DFT results

HfTaNiP [#11] by r2SCAN => average interband dielectric loss factor ε″ over the 800–2500 nm band 27
CeTc4P2 [#65] by r2SCAN => Ce 5d contribution to N(EF) in states per eV per Ce atom 0.21, Ce 4f contribution to N(EF) in states per eV per Ce atom 3.16, Tc 4d contribution to N(EF) in states per eV per Tc atom 0.44, P 3p contribution to N(EF) in states per eV per P atom 0.059